DFT results

1. Hf₃CPN in P3̄m1: DFT-r2SCAN magnitude of CQ(N) 0.212 MHz, frequency of the uppermost N NQR line 0.159 MHz
2. αII-vanadyl phosphate, Mo on the vanadium site: r²SCAN+rVV10 with HSE06 band edges (remark: further charges may be stable) ZPL position for hole capture by a center of charge 0 2.14 eV, E_rel (h⁺ capture at q = 0) 0.66 eV, mean phonon energy Eph for capture of a hole by the 0 charge state 111 meV, Huang–Rhys factor (lower bound) for hole capture in the 0 charge state 5.9, classical activation barrier to radiationless hole capture at a centre of charge 0 0.82 eV, photoluminescence peak energy for radiative recombination of a valence-band hole with the defect in charge state 0 1.47 eV
3. FeLa₂LiO₆ in R3̄: SCAN+rVV10 (remark: not the ground state) largest atomic spin magnetic moment 2.449 μ_B
4. Cr3Si-type PtMo₃, (100) surface: DFT-r2SCAN γ_surf 2.89 J/m2
5. SmK₃As₂S₈ in C2/c, (110) surface, top layer a half-occupied layer of K, then As, from the bulk band edges: DFT-HSE06 (remark: 4f levels left out) surface electron affinity (EA) 3.46 eV
6. MoV₅ in C2/m, (110) surface, slab thickness = 11.0 Å: optB88-vdW work function 3.97 eV
7. post-perovskite MgGeO3 in Cmcm, Al on Ge's site: r²SCAN with HSE06 band edges (remark: further charges may be stable) acceptor ionization energy (0/1-) 1.42 eV, acceptor level (0/1-) below Ec 3.32 eV
8. CdO in F-43m: DFT-HSE06 net magnetization 0.00 μ_B/atom
9. HfBiSrKO₆ in F4̄3m: r²SCAN shifted to the HSE06 gap lowest photon energy with direct absorption coefficient α_dir ≥ 10 μm⁻¹ 4.30 eV, coefficient of direct absorption for 589 nm light 0.00 per μm, η_max of an ideal 0.5 μm thick solar cell (direct transitions only) 0.0 %
10. Al₇N₂P₂Sb₃ in R3m: DFT-r2SCAN heat of formation -0.29 eV/atom
11. CdKCs₂F₆ in Fm3̄m: DFT-r2SCAN net magnetization 0.10 μ_B/atom
12. Pt₃Y₂Ca in P4/mmm: DFT-PBEsol elastic stiffness constant C33 139.2 GPa, elastic stiffness constant C44 39.60 GPa, orientationally averaged unscreened plasma frequency 6.164 eV, in-plane Drude plasma frequency 6.205 eV, c-axis Drude plasma frequency 6.082 eV, product of resistivity and electron mean free path, averaged over directions 10.74 10⁻¹⁶ Ω m²
13. LiAlP2S6 in C2/c: r²SCAN+rVV10 electron effective mass m* (in-plane) 0.71 m₀, density of states effective mass for electrons 3.0 m₀, conduction-band effective DOS at 300 K 1.3e+20 per cm³, ΔE to next CB 0.00 eV, hole effective mass mh* 2.3 m₀, intralayer hole effective mass 2.2 m₀
14. Zn₃Hf₃N in Fd3̄m, at T = 600 K: DFT-r2SCAN cubic-to-harmonic force ratio in percent at classical thermal displacements 20, four-phonon share of heat-carrying phonon scattering in per cent 10, percentage of lattice thermal conductivity from wave-like tunnelling 13
15. Zn₄CuIr₃ in Cmcm: optB88-vdW (remark: doubtful: it includes the strain energy of another functional's geometry) heat of formation -0.16 eV/atom
16. tetragonal CdGeAs₂ (110) grown on tetragonal AgAlSe₂ (110): r²SCAN+rVV10 with dielectric-dependent hybrid r²SCAN band edges (remark: not checked against measurements) valence band lineup (CdGeAs₂ measured from AgAlSe₂) 1.23 eV, conduction band lineup (CdGeAs₂ measured from AgAlSe₂) -1.09 eV
17. ScLuNAs in P2/m, SL with (m, n) = (1, 1): PET-OMat-S (machine-learned potential) K0 118 GPa
18. PdAgF₄ in I4/mcm: DFT-r2SCAN ε2 at 0.5 eV excluding the intraband (Drude) term 5.8, ε2 at 0.75 eV excluding the intraband (Drude) term 8.6, ε2 at 1 eV excluding the intraband (Drude) term 7.2, ε2 at 1.25 eV excluding the intraband (Drude) term 2.6, ε2 at 1.5 eV excluding the intraband (Drude) term 3.3, ε2 at 2 eV excluding the intraband (Drude) term 4.2
19. TaCu₃Te₃S in R3m, at T = 600 K: r²SCAN+rVV10 cubic-to-harmonic force ratio in percent at classical thermal displacements 26, four-phonon share of heat-carrying phonon scattering in per cent 14, percentage of lattice thermal conductivity from wave-like tunnelling 3
20. RbKH2I4 in I422, I422 order with 100% unlike pairs: DFT-r2SCAN mean atomic volume 36.6 Å³/atom
21. BaSn in I41/amd: DFT-r2SCAN unscreened free-electron (Drude) plasma energy 2.20 eV, lowest unscreened intraband plasma energy over electric-field directions 0.65 eV, lowest plasmon frequency 10.12 eV, solar absorptivity of the opaque material 58 %, T_vis of a 10 nm film 31 %, energy width ΔE of the hyperbolic window 0.06 eV
22. ThY₂Cs₃S₆ in C2/m: r²SCAN+rVV10 mean Bader basin volume V_Bader of Cs 35.3 Å3, mean Bader basin volume V_Bader of Y 15.1 Å3, mean Bader basin volume V_Bader of Th 21.6 Å3, mean Bader basin volume V_Bader of S 31.9 Å3
23. Sr₂SiF₈ in C2/m: r²SCAN+D3(BJ) softest optical mode frequency at q = 0 (negative if unstable) 75.49 cm^-1, average high-frequency dielectric constant 2.044, n_avg (long-wavelength limit, mean over directions) 1.430
24. MoAg₃O₃F₃ in R3: DFT-r2SCAN heat of formation -1.57 eV/atom